Simulation summary

| compound | symmetry | case | theory | result |
|---|---|---|---|---|
| Pd1 Pt3 Se3 Te5 | R3 | - | PBEsol+DMFT | electronic specific-heat coefficient γ 13.10 mJ/(mol K²) |
| LiPaTiSe4 (lithium protactinium titanium selenide) | Imma | - | r²SCAN+rVV10 | E_hull 52 meV per atom; cohesion energy 4.92 eV per atom; Fermi-level density of states 0.33 per eV per atom; band value of the electronic specific heat coefficient 5.53 mJ/(mol K²); crystal density 5.84 g/cm³; heat of formation with spin-orbit effects included -1.473 eV per atom |
| intermetallic CrNi2Pt | P4/mmm | - | r²SCAN | E_hull 79 meV per atom; cohesion energy 4.78 eV per atom; Fermi-level density of states 0.84 per eV per atom; band value of the electronic specific heat coefficient 7.96 mJ/(mol K²); crystal density 12.22 g/cm³; heat of formation with spin-orbit effects included -0.158 eV per atom |
| intermetallic Ca3Ir2Zn | R-3c | - | r²SCAN | E_hull 91 meV per atom; cohesion energy 4.03 eV per atom; Fermi-level density of states 0.36 per eV per atom; band value of the electronic specific heat coefficient 5.16 mJ/(mol K²); crystal density 6.53 g/cm³; heat of formation with spin-orbit effects included -0.342 eV per atom |
| BaAg2O2 (barium silver oxide) | I41/amd | - | r²SCAN, harmonic | upper-to-lower edge frequency ratio of the lowest phonon band gap (r2SCAN, 1 if no gap) 1.57; zero-point energy (ZPE) calculated with r2SCAN 36.2 meV per atom; entropy of lattice vibrations at 298 K at the r2SCAN level 184.0 J/(mol K) |
| AlHfVO6 (aluminum hafnium vanadium oxide) | Pna21 | - | PET-MAD, harmonic, at constant volume, on a structure that the potential relaxed and DFT didn't | harmonic heat capacity at 298 K by a learned potential 157.5 J/(mol K) |
| La3Zn4Ge4 | Immm | - | r²SCAN | E_hull 0.0 meV per atom; cohesion energy 3.71 eV per atom; Fermi-level density of states 0.33 per eV per atom; band value of the electronic specific heat coefficient 8.6 mJ/(mol K²); crystal density 6.85 g/cm³ |
| intermetallic Pt2PdIn | P4/mmm | - | r²SCAN | E_hull 5 meV per atom; cohesion energy 4.92 eV per atom; Fermi-level density of states 0.84 per eV per atom; band value of the electronic specific heat coefficient 7.96 mJ/(mol K²); crystal density 15.75 g/cm³; heat of formation with spin-orbit effects included -0.430 eV per atom |
| Y5In2Te2 (yttrium indium telluride) | Cmce | - | r²SCAN+rVV10 | E_hull 0.0 meV per atom; cohesion energy 4.61 eV per atom; Fermi-level density of states 0.41 per eV per atom; band value of the electronic specific heat coefficient 8.73 mJ/(mol K²); crystal density 6.08 g/cm³; heat of formation with spin-orbit effects included -1.047 eV per atom |
| Ni2VGe (nickel vanadium germanide) | P21/m | - | r²SCAN | E_hull 95 meV per atom; cohesion energy 4.70 eV per atom; Fermi-level density of states 0.63 per eV per atom; band value of the electronic specific heat coefficient 5.96 mJ/(mol K²); crystal density 8.12 g/cm³ |
| intermetallic CaNi5Zn7 | Imm2 | - | r²SCAN | E_hull 31 meV per atom; cohesion energy 2.99 eV per atom; Fermi-level density of states 0.38 per eV per atom; band value of the electronic specific heat coefficient 11.8 mJ/(mol K²); crystal density 7.48 g/cm³ |
| intermetallic LaCu2Zn10 | Fmmm | - | r²SCAN | E_hull 60 meV per atom; cohesion energy 2.25 eV per atom; Fermi-level density of states 0.28 per eV per atom; band value of the electronic specific heat coefficient 8.7 mJ/(mol K²); crystal density 7.69 g/cm³ |
| NbIrCuAl | P-43m | - | PBEsol+DMFT | electronic specific-heat coefficient γ 1.596 mJ/(mol K²) |
| Yb2RuH6 (ytterbium ruthenium hydride) | Fm-3m | - | r²SCAN | vibrational entropy at 50 K 19.8 J/(mol K); vibrational entropy at 100 K 54.9 J/(mol K); vibrational entropy at 200 K 105.3 J/(mol K); vibrational entropy at 298 K 144.9 J/(mol K); vibrational entropy at 600 K 242.1 J/(mol K); vibrational entropy at 1000 K 335.7 J/(mol K) |
| SrAg2Se2 (strontium silver selenide) | P-3m1 | - | r²SCAN+rVV10 | heat capacity at constant volume (50 K) 66.0 J/(mol K); heat capacity at constant volume (100 K) 102.0 J/(mol K); heat capacity at constant volume (200 K) 118.0 J/(mol K); heat capacity at constant volume (298 K) 121.5 J/(mol K); heat capacity at constant volume (600 K) 124.0 J/(mol K); heat capacity at constant volume (1000 K) 124.5 J/(mol K) |
| Au1 Hf4 N2 S1 | P-6m2 | - | r²SCAN | E_hull 106 meV per atom; cohesion energy 6.61 eV per atom; Fermi-level density of states 0.31 per eV per atom; band value of the electronic specific heat coefficient 5.84 mJ/(mol K²); crystal density 13.38 g/cm³; heat of formation with spin-orbit effects included -1.439 eV per atom |
| CoAlB | Pnma | - | PET-MAD, harmonic, at constant volume, on a structure that the potential relaxed and DFT didn't | harmonic heat capacity at 298 K by a learned potential 57.6 J/(mol K) |
| AlB4P4Sb | I-4 | - | r²SCAN | lowest optical-branch frequency at the BZ center (negative for an imaginary mode) 196.7 1/cm; direction-averaged CLTE at 300 K 3.510 ppm/°C; mode-averaged Grüneisen parameter at T = 300 K 0.720; molar heat capacity at constant pressure and 300 K 170.1 J/(mol K); entropy S at T = 298.15 K 139.8 J/(mol K) |
| Ba2PtAs2 (barium platinum arsenide) | C2/m | - | r²SCAN+rVV10 | E_hull 39 meV per atom; cohesion energy 4.51 eV per atom; Fermi-level density of states 0.40 per eV per atom; band value of the electronic specific heat coefficient 4.70 mJ/(mol K²); crystal density 7.21 g/cm³; heat of formation with spin-orbit effects included -1.160 eV per atom |
| Cr3Pt12Al | P4/mmm | - | r²SCAN | E_hull 6 meV per atom; cohesion energy 5.57 eV per atom; Fermi-level density of states 1.24 per eV per atom; band value of the electronic specific heat coefficient 46.9 mJ/(mol K²); crystal density 17.73 g/cm³; heat of formation with spin-orbit effects included -0.412 eV per atom |
| intermetallic YPd4In6 | I-42m | - | r²SCAN | E_hull 53 meV per atom; cohesion energy 3.76 eV per atom; Fermi-level density of states 0.33 per eV per atom; band value of the electronic specific heat coefficient 8.5 mJ/(mol K²); crystal density 8.32 g/cm³ |
| Cu3 Nb1 O16 P4 | Pm | - | r²SCAN | E_hull 87 meV per atom; cohesion energy 5.16 eV per atom; Fermi-level density of states 0.09 per eV per atom; band value of the electronic specific heat coefficient 4.8 mJ/(mol K²); crystal density 3.63 g/cm³ |
| intermetallic Zr4Mo3Re3Tc2 | P-6m2 | - | r²SCAN, harmonic | upper-to-lower edge frequency ratio of the lowest phonon band gap (r2SCAN, 1 if no gap) 1; zero-point energy (ZPE) calculated with r2SCAN 28.7 meV per atom; entropy of lattice vibrations at 298 K at the r2SCAN level 413 J/(mol K) |
| ScNi2Si (scandium nickel silicide) | P63/mmc | - | PBEsol+DMFT | electronic specific-heat coefficient γ 5.240 mJ/(mol K²) |
| Bi1 La6 Sb2 Se3 | C2/m | - | r²SCAN+rVV10 | E_hull 10 meV per atom; cohesion energy 5.33 eV per atom; Fermi-level density of states 0.45 per eV per atom; band value of the electronic specific heat coefficient 12.7 mJ/(mol K²); crystal density 6.66 g/cm³; heat of formation with spin-orbit effects included -1.856 eV per atom |
| intermetallic CoNi3Cu2 | P3m1 | [11-20] axis strained by +2.4%, remaining dimensions unchanged | PBEsol+DMFT | electronic specific-heat coefficient γ 60.96 mJ/(mol K²) |
| NaMn3Br8 (sodium manganese bromide) | C2/m | - | r²SCAN+U+rVV10, quasi-harmonic to first order, at constant pressure, with the electrons' part, if any | C_p(300 K) from r2SCAN+U 301 J/(mol K) |
| Sc5Ru | C2/m | - | r²SCAN | E_hull 33 meV per atom; cohesion energy 4.63 eV per atom; Fermi-level density of states 0.77 per eV per atom; band value of the electronic specific heat coefficient 10.92 mJ/(mol K²); crystal density 4.06 g/cm³ |
| intermetallic Y12Cu5In | Immm | - | r²SCAN | E_hull 10 meV per atom; cohesion energy 4.18 eV per atom; Fermi-level density of states 0.76 per eV per atom; band value of the electronic specific heat coefficient 32.2 mJ/(mol K²); crystal density 5.32 g/cm³ |
| B3 F12 Sr1 | P63/m | - | r²SCAN | heat capacity at constant volume (50 K) 104 J/(mol K); heat capacity at constant volume (100 K) 166 J/(mol K); heat capacity at constant volume (200 K) 238 J/(mol K); heat capacity at constant volume (298 K) 288 J/(mol K); heat capacity at constant volume (600 K) 357 J/(mol K); heat capacity at constant volume (1000 K) 382 J/(mol K) |
| Zr2Ti4Co3C3 (zirconium titanium cobalt carbide) | C2/c | - | r²SCAN | E_hull 120 meV per atom; cohesion energy 6.18 eV per atom; Fermi-level density of states 0.51 per eV per atom; band value of the electronic specific heat coefficient 14.3 mJ/(mol K²); crystal density 6.20 g/cm³ |
| RuIr4 | I4/m | (110) surface, 4.3 Å film | PBEsol+DMFT | electronic specific-heat coefficient γ 22.645 mJ/(mol K²) |